Q: What does DFT (r2SCAN) give for TaNb3C2N2 (P-6m2)?
A: The volume of the conventional unit cell is 87.19 Å³ and the number of formula units Z is 1.